DFT results

According to HSE06, a randomly mixed alloy of Ge0.244Sn0.756 [#227] has a calculated band gap Eg of 0.0 eV.

According to HSE06, C15H12ClN5O [P21] has a calculated band gap Eg of 3.8 eV.

At the HSE06 level, F on O's site in Mg3V2O8 [R-3m] (site 18h at 0.15 0.85 0.58) shows a (+/0) charge transition level above the VBM of 2.65 eV and a (+/0) charge transition level below the CBM of 2.32 eV.

At the r2SCAN+rVV10 level, stibioclaudetite (SbAsO3) shows a B/G ratio of 1.28, a longitudinal sound velocity of 3.12 km/s, a transverse sound velocity of 1.93 km/s, a Debye velocity of 2.12 km/s, a Debye temperature TD of 252 K and a κL,min of 0.61 W/mK.

At the PBEsol level, CdY2O4 [Cmcm] shows a frequency of the lowest Γ-point optical mode (negative values denote imaginary frequencies) of -47.04 cm⁻¹, an ε∞ (isotropic average) of 4.803 and a long-wavelength index of refraction (isotropic average) of 2.192.

At the r2SCAN level, Fe2Co5Ir [I4/mmm] shows a plasma energy ħω_p of 5.11 eV, a Fermi velocity vF (rms) of 4.29 ×10⁵ m/s, a product of resistivity and mean free path of 10.2 ×10⁻¹⁶ Ω m², an ωp,min of 4.88 eV, a Drude plasma energy (maximum over directions) of 5.22 eV and a figure of merit ρλ along the optimal transport axis of 8.89 ×10⁻¹⁶ Ω m².

According to HSE06, ferroelectric orthorhombic HfO2(110) surface (film 3.6 angstroms in thickness) has a surface energy σ of 1.2 J/m2.

According to r2SCAN, CsFeSiO4 [P63] has a largest atomic magnetic moment of 3.73 μ_B, a saturation magnetization of 0.00 T and an E(lowest non-FM order) − E(FM) of -17 meV per magnetic atom.

According to r2SCAN and HSE06, monoclinic CuTi2O5 [#15] has a highest polar longitudinal optical phonon frequency of 933 cm⁻¹.

At the r2SCAN+rVV10 with HSE06 band edges level, Cd vacancy in chalcopyrite CdSnP2 [I-42d] (remark: further charges may be stable) shows a number of unpaired electrons (q = +2) of 0.00, a number of unpaired electrons (q = +1) of 1 and a number of unpaired electrons (q = -2) of 0.00.

According to r2SCAN+U, monoclinic Ba5Cr3O13 [#4] has a shear modulus G of 24.3 GPa, a Young's modulus of 63.8 GPa, a Poisson ratio of 0.31, a ρ_calc of 4.71 g/cm³, a hydrostatic bulk modulus of 56.2 GPa and a universal elastic anisotropy index of 0.05.

At the r2SCAN level, orthorhombic ordered Ga0.5Al0.5N [#26] (remark: signs depend on the cell's orientation) shows an electro-optical coefficient r33 of 1.27 pm/V, an electro-optical coefficient r13 of -0.53 pm/V, an electro-optical coefficient r23 of -0.51 pm/V, an electro-optical coefficient r51 of -0.30 pm/V and an electro-optical coefficient r42 of -0.23 pm/V.

At the HISS level, a sheet of BaV2F12 [P1] (2 layers) shows a calculated direct gap Eg,dir of 5.814 eV.

According to r2SCAN+rVV10, monoclinic Ba3Ge2As4 [#15] has a mean net atomic charge of Ba from Bader analysis of 1.35 e, a mean net atomic charge of Ge from Bader analysis of 0.26 e and a mean net atomic charge of As from Bader analysis of -1.15 e.

At the r2SCAN+rVV10 level, tetragonal Ca7Sb3N2 [#139] shows a real part ε1 of the complex permittivity for 633 nm light of 6.2 and an ε2 at 633 nm of 0.26.

At the BEEF-vdW level, tetragonal Ca2Rh [#140] shows a D(E) averaged from about 0.2 eV below to about 0.2 eV above EF of 0.603 states/eV per atom.